At the GGA-PBE level, CaZnZr2O6 (space group P4/mmm) shows a volume of the conventional unit cell (10 atoms) of 141.6 Å³.

According to GGA-PBEsol, NbSi4Ta3 (space group Pmmm) has a volume of the conventional unit cell of 123.4 Å³ and a number of formula units Z of 1.

At the PET-MAD-S 1.6 (machine-learned potential) level, F12Na4PdPt (space group R-3m) shows a volume of the conventional unit cell (hexagonal axes, 54 atoms) of 713.4 Å³.

According to r2SCAN+rVV10, Li7Be4Mo9Si14N36 (space group Cm) has a volume of the conventional unit cell (140 atoms) of 1319 Å³.

At the GGA-PBEsol level, Ba3Pb4 (space group Immm) shows a volume of the conventional unit cell (Z = 2) of 550.6 Å³ and a volume per atom of 39.33 Å³.

According to AM05, HfPtSi (space group Pnma) has a volume of the conventional unit cell (Z = 4) of 189.1 Å³ and a volume per atom of 15.76 Å³.

According to r2SCAN0, CsGdTe3Zn (space group Cmcm) has a volume of the conventional unit cell of 897.4 Å³, a number of formula units Z of 4 and a volume per atom of 37.39 Å³.

According to MACE-MPA-0 (machine-learned potential), MgGeS3 (space group R-3) has a volume of the conventional unit cell (hexagonal axes, 30 atoms) of 580.8 Å³.

According to HSEsol, Cd5Mg12S12Se6Sn (space group Cm) has a volume of the conventional unit cell (Z = 2) of 1758 Å³.

At the r²SCAN level, Al2NbO6Sr (space group R32) shows a volume of the conventional unit cell (hexagonal axes, 30 atoms) of 305.5 Å³ and a volume per atom of 10.18 Å³.

According to r2SCANh, F6IrNa2Tl (space group R3) has a volume of the conventional unit cell (hexagonal axes, 30 atoms) of 437.7 Å³.

At the r2SCAN+U level, CrIn2O3 (space group P-3) shows a volume of the conventional unit cell of 1025 Å³, a number of formula units Z of 12 and a volume per atom of 14.23 Å³.

According to HSE06, CsNbTe4W (space group Pbcm) has a volume of the conventional unit cell of 912.8 Å³ and a number of formula units Z of 4.

At the r2SCAN+rVV10 level, W2Mo2SSe7 (space group P3m1) shows a volume of the conventional unit cell of 243.8 Å³ and a number of formula units Z of 1.

At the r²SCAN level, BiTe17Zr9 (space group P3m1) shows a volume of the conventional unit cell (27 atoms) of 866.7 Å³.

According to GGA-PBEsol, Ag3Nb (space group P4/nmm) (remark: doubtful: two programs disagree under PBEsol) has a volume of the conventional unit cell of 137.2 Å³ and a number of formula units Z of 2.